Calculated properties

| Crystal | Symmetry | lab value | Theory | Result |
|---|---|---|---|---|
| melilite-type MnBa₂Si₂O₇ | - | - | r2SCAN+U | entropy of lattice vibrations at 50 K 24 J/(mol K); entropy of lattice vibrations at 100 K 78 J/(mol K); entropy of lattice vibrations at 200 K 176 J/(mol K); entropy of lattice vibrations at 298 K 254 J/(mol K); entropy of lattice vibrations at 600 K 427 J/(mol K); entropy of lattice vibrations at 1000 K 570 J/(mol K) |
| bismuth diselenide (BiSe2) | C2/m | - | r2SCAN+rVV10 | entropy of lattice vibrations at 50 K 26.4 J/(mol K); entropy of lattice vibrations at 100 K 60.3 J/(mol K); entropy of lattice vibrations at 200 K 105.6 J/(mol K); entropy of lattice vibrations at 298 K 134.1 J/(mol K); entropy of lattice vibrations at 600 K 185.7 J/(mol K); entropy of lattice vibrations at 1000 K 223.8 J/(mol K) |
| Gd4Ru6O19 | I23 | - | r²SCAN | entropy of lattice vibrations at 50 K 49 J/(mol K); entropy of lattice vibrations at 100 K 154 J/(mol K); entropy of lattice vibrations at 200 K 380 J/(mol K); entropy of lattice vibrations at 298 K 577 J/(mol K); entropy of lattice vibrations at 600 K 1012 J/(mol K); entropy of lattice vibrations at 1000 K 1363 J/(mol K) |
| La4O4Se2S | Amm2 | - | r²SCAN | entropy of lattice vibrations at 50 K 34 J/(mol K); entropy of lattice vibrations at 100 K 107 J/(mol K); entropy of lattice vibrations at 200 K 234 J/(mol K); entropy of lattice vibrations at 298 K 327 J/(mol K); entropy of lattice vibrations at 600 K 507 J/(mol K); entropy of lattice vibrations at 1000 K 645 J/(mol K) |
| urusovite (CuAlO₅As) | - | - | r²SCAN | entropy of lattice vibrations at 50 K 8.8 J/(mol K); entropy of lattice vibrations at 100 K 35.2 J/(mol K); entropy of lattice vibrations at 200 K 91.2 J/(mol K); entropy of lattice vibrations at 298 K 140.0 J/(mol K); entropy of lattice vibrations at 600 K 252.8 J/(mol K); entropy of lattice vibrations at 1000 K 347.2 J/(mol K) |
| Sr4N2HBr | R-3m | - | r²SCAN | entropy of lattice vibrations at 50 K 25.6 J/(mol K); entropy of lattice vibrations at 100 K 83.2 J/(mol K); entropy of lattice vibrations at 200 K 175.2 J/(mol K); entropy of lattice vibrations at 298 K 241.6 J/(mol K); entropy of lattice vibrations at 600 K 371.2 J/(mol K); entropy of lattice vibrations at 1000 K 470.4 J/(mol K) |
| antimony tritelluride (Sb2Te3) | C2/m | Sb2Te3 (R-3m): standard entropy = 246.4 J/(mol K) (298.15 K) | r2SCAN+rVV10 | entropy of lattice vibrations at 50 K 53.5 J/(mol K); entropy of lattice vibrations at 100 K 117.0 J/(mol K); entropy of lattice vibrations at 200 K 196.0 J/(mol K); entropy of lattice vibrations at 298 K 244.0 J/(mol K); entropy of lattice vibrations at 600 K 330.5 J/(mol K); entropy of lattice vibrations at 1000 K 394.0 J/(mol K) |
| ZrScAgSe₄ | Imma | - | r2SCAN+rVV10 | entropy of lattice vibrations at 50 K 37.8 J/(mol K); entropy of lattice vibrations at 100 K 102.2 J/(mol K); entropy of lattice vibrations at 200 K 200.2 J/(mol K); entropy of lattice vibrations at 298 K 265.3 J/(mol K); entropy of lattice vibrations at 600 K 384.3 J/(mol K); entropy of lattice vibrations at 1000 K 472.5 J/(mol K) |
| Na₂MoO₆Se | P2₁3 | - | r²SCAN | entropy of lattice vibrations at 50 K 19 J/(mol K); entropy of lattice vibrations at 100 K 66 J/(mol K); entropy of lattice vibrations at 200 K 155 J/(mol K); entropy of lattice vibrations at 298 K 226 J/(mol K); entropy of lattice vibrations at 600 K 374 J/(mol K); entropy of lattice vibrations at 1000 K 495 J/(mol K) |
| CoSb₂O₄ | P4₂/m | - | r2SCAN+U | entropy of lattice vibrations at 50 K 18.9 J/(mol K); entropy of lattice vibrations at 100 K 53.2 J/(mol K); entropy of lattice vibrations at 200 K 117.6 J/(mol K); entropy of lattice vibrations at 298 K 168.7 J/(mol K); entropy of lattice vibrations at 600 K 276.5 J/(mol K); entropy of lattice vibrations at 1000 K 361.9 J/(mol K) |
| TiCu₂Rb₂S₄ | P4₂/mcm | - | r²SCAN | entropy of lattice vibrations at 50 K 43.2 J/(mol K); entropy of lattice vibrations at 100 K 117.0 J/(mol K); entropy of lattice vibrations at 200 K 231.3 J/(mol K); entropy of lattice vibrations at 298 K 310.5 J/(mol K); entropy of lattice vibrations at 600 K 459.9 J/(mol K); entropy of lattice vibrations at 1000 K 573.3 J/(mol K) |
| RuCaF₆ | P312 | - | r²SCAN | entropy of lattice vibrations at 50 K 24.0 J/(mol K); entropy of lattice vibrations at 100 K 66.4 J/(mol K); entropy of lattice vibrations at 200 K 145.6 J/(mol K); entropy of lattice vibrations at 298 K 208.0 J/(mol K); entropy of lattice vibrations at 600 K 333.6 J/(mol K); entropy of lattice vibrations at 1000 K 432.0 J/(mol K) |
| Zn3CrN4 | Pmn21 | - | r²SCAN | entropy of lattice vibrations at 50 K 8.8 J/(mol K); entropy of lattice vibrations at 100 K 37.6 J/(mol K); entropy of lattice vibrations at 200 K 98.4 J/(mol K); entropy of lattice vibrations at 298 K 150.4 J/(mol K); entropy of lattice vibrations at 600 K 267.2 J/(mol K); entropy of lattice vibrations at 1000 K 363.2 J/(mol K) |
| Ti3Pt4Bi2Sb2 | I-42m | - | r²SCAN | entropy of lattice vibrations at 50 K 50 J/(mol K); entropy of lattice vibrations at 100 K 145 J/(mol K); entropy of lattice vibrations at 200 K 297 J/(mol K); entropy of lattice vibrations at 298 K 398 J/(mol K); entropy of lattice vibrations at 600 K 585 J/(mol K); entropy of lattice vibrations at 1000 K 724 J/(mol K) |
| CaMgO2 | Pmmn | - | r²SCAN | entropy of lattice vibrations at 50 K 1.6 J/(mol K); entropy of lattice vibrations at 100 K 11.6 J/(mol K); entropy of lattice vibrations at 200 K 42.8 J/(mol K); entropy of lattice vibrations at 298 K 71.6 J/(mol K); entropy of lattice vibrations at 600 K 133.6 J/(mol K); entropy of lattice vibrations at 1000 K 182.8 J/(mol K) |
| CsNiC₂N₂Br | I4/mmm | - | r²SCAN | entropy of lattice vibrations at 50 K 41.3 J/(mol K); entropy of lattice vibrations at 100 K 87.5 J/(mol K); entropy of lattice vibrations at 200 K 158.2 J/(mol K); entropy of lattice vibrations at 298 K 210.0 J/(mol K); entropy of lattice vibrations at 600 K 312.2 J/(mol K); entropy of lattice vibrations at 1000 K 393.4 J/(mol K) |
| GaSc₃O₆ | R3̄ | - | r²SCAN | entropy of lattice vibrations at 50 K 4 J/(mol K); entropy of lattice vibrations at 100 K 25 J/(mol K); entropy of lattice vibrations at 200 K 93 J/(mol K); entropy of lattice vibrations at 298 K 159 J/(mol K); entropy of lattice vibrations at 600 K 308 J/(mol K); entropy of lattice vibrations at 1000 K 430 J/(mol K) |
| NbGaBa₂O₆ | Fm3̄m | - | r²SCAN | entropy of lattice vibrations at 50 K 13 J/(mol K); entropy of lattice vibrations at 100 K 54 J/(mol K); entropy of lattice vibrations at 200 K 145 J/(mol K); entropy of lattice vibrations at 298 K 219 J/(mol K); entropy of lattice vibrations at 600 K 374 J/(mol K); entropy of lattice vibrations at 1000 K 497 J/(mol K) |
| Cs₂LiNdB₂O₆ | Pbcm | - | r²SCAN | entropy of lattice vibrations at 50 K 38 J/(mol K); entropy of lattice vibrations at 100 K 102 J/(mol K); entropy of lattice vibrations at 200 K 204 J/(mol K); entropy of lattice vibrations at 298 K 282 J/(mol K); entropy of lattice vibrations at 600 K 449 J/(mol K); entropy of lattice vibrations at 1000 K 589 J/(mol K) |
| GaHo₃O₆ | Cmc2₁ | - | r²SCAN | entropy of lattice vibrations at 50 K 15 J/(mol K); entropy of lattice vibrations at 100 K 56 J/(mol K); entropy of lattice vibrations at 200 K 140 J/(mol K); entropy of lattice vibrations at 298 K 212 J/(mol K); entropy of lattice vibrations at 600 K 364 J/(mol K); entropy of lattice vibrations at 1000 K 486 J/(mol K) |
| MgKAs | P4/nmm | - | r2SCAN+rVV10 | entropy of lattice vibrations at 50 K 10.5 J/(mol K); entropy of lattice vibrations at 100 K 35.4 J/(mol K); entropy of lattice vibrations at 200 K 75.9 J/(mol K); entropy of lattice vibrations at 298 K 103.2 J/(mol K); entropy of lattice vibrations at 600 K 153.9 J/(mol K); entropy of lattice vibrations at 1000 K 191.7 J/(mol K) |
| TiAg₂Li₂S₄ | I4̄2m | - | r²SCAN | entropy of lattice vibrations at 50 K 43.2 J/(mol K); entropy of lattice vibrations at 100 K 100.8 J/(mol K); entropy of lattice vibrations at 200 K 203.4 J/(mol K); entropy of lattice vibrations at 298 K 279.9 J/(mol K); entropy of lattice vibrations at 600 K 427.5 J/(mol K); entropy of lattice vibrations at 1000 K 540.9 J/(mol K) |
| LiO3 | Imm2 | - | r²SCAN | entropy of lattice vibrations at 100 K 20.0 J/(mol K); entropy of lattice vibrations at 200 K 54.0 J/(mol K); entropy of lattice vibrations at 298 K 81.2 J/(mol K); entropy of lattice vibrations at 600 K 138.8 J/(mol K); entropy of lattice vibrations at 1000 K 186.4 J/(mol K) |
| EuCl₃·6H₂O | P2/c | standard entropy = 407 J/(mol K) for EuCl3(H2O)6 (298 K) | r2SCAN+rVV10 | entropy of lattice vibrations at 50 K 40 J/(mol K); entropy of lattice vibrations at 100 K 117 J/(mol K); entropy of lattice vibrations at 200 K 260 J/(mol K); entropy of lattice vibrations at 298 K 374 J/(mol K); entropy of lattice vibrations at 600 K 623 J/(mol K); entropy of lattice vibrations at 1000 K 834 J/(mol K) |
| Co₃Ni₂O₈ | P1̄ | - | r2SCAN+U | entropy of lattice vibrations at 50 K 5 J/(mol K); entropy of lattice vibrations at 100 K 29 J/(mol K); entropy of lattice vibrations at 200 K 103 J/(mol K); entropy of lattice vibrations at 298 K 181 J/(mol K); entropy of lattice vibrations at 600 K 365 J/(mol K); entropy of lattice vibrations at 1000 K 521 J/(mol K) |
| orthorhombic AGS (AgGaS2) | - | AgGaS2 (I-42d): standard entropy = 145.1 J/(mol K) (298 K, EMF) | r²SCAN | entropy of lattice vibrations at 50 K 23.2 J/(mol K); entropy of lattice vibrations at 100 K 53.6 J/(mol K); entropy of lattice vibrations at 200 K 102.0 J/(mol K); entropy of lattice vibrations at 298 K 136.8 J/(mol K); entropy of lattice vibrations at 600 K 203.2 J/(mol K); entropy of lattice vibrations at 1000 K 253.2 J/(mol K) |
| Na3CoO3 | P-1 | - | r2SCAN+U | entropy of lattice vibrations at 50 K 9.1 J/(mol K); entropy of lattice vibrations at 100 K 40.6 J/(mol K); entropy of lattice vibrations at 200 K 108.5 J/(mol K); entropy of lattice vibrations at 298 K 163.1 J/(mol K); entropy of lattice vibrations at 600 K 273.0 J/(mol K); entropy of lattice vibrations at 1000 K 359.8 J/(mol K) |
| BaSe₂S | P4̄2₁m | - | r2SCAN+rVV10 | entropy of lattice vibrations at 50 K 27.2 J/(mol K); entropy of lattice vibrations at 100 K 68.4 J/(mol K); entropy of lattice vibrations at 200 K 124.8 J/(mol K); entropy of lattice vibrations at 298 K 161.6 J/(mol K); entropy of lattice vibrations at 600 K 229.6 J/(mol K); entropy of lattice vibrations at 1000 K 280.0 J/(mol K) |
| Bi3GaS6 | Cmc21 | - | r2SCAN+rVV10 | entropy of lattice vibrations at 50 K 62 J/(mol K); entropy of lattice vibrations at 100 K 146 J/(mol K); entropy of lattice vibrations at 200 K 277 J/(mol K); entropy of lattice vibrations at 298 K 367 J/(mol K); entropy of lattice vibrations at 600 K 535 J/(mol K); entropy of lattice vibrations at 1000 K 661 J/(mol K) |
| Tm2Mn2O7 | Fd-3m | - | r2SCAN+U | entropy of lattice vibrations at 50 K 14 J/(mol K); entropy of lattice vibrations at 100 K 47 J/(mol K); entropy of lattice vibrations at 200 K 124 J/(mol K); entropy of lattice vibrations at 298 K 197 J/(mol K); entropy of lattice vibrations at 600 K 359 J/(mol K); entropy of lattice vibrations at 1000 K 492 J/(mol K) |
| MgH₂P₂O₆·4H₂O | P1̄ | - | r2SCAN+rVV10 | entropy of lattice vibrations at 50 K 21 J/(mol K); entropy of lattice vibrations at 100 K 76 J/(mol K); entropy of lattice vibrations at 200 K 191 J/(mol K); entropy of lattice vibrations at 298 K 294 J/(mol K); entropy of lattice vibrations at 600 K 543 J/(mol K); entropy of lattice vibrations at 1000 K 766 J/(mol K) |
| NiGeTeO₆ | P3̄1c | - | r2SCAN+U | entropy of lattice vibrations at 50 K 5.4 J/(mol K); entropy of lattice vibrations at 100 K 27.9 J/(mol K); entropy of lattice vibrations at 200 K 85.5 J/(mol K); entropy of lattice vibrations at 298 K 140.4 J/(mol K); entropy of lattice vibrations at 600 K 269.1 J/(mol K); entropy of lattice vibrations at 1000 K 377.1 J/(mol K) |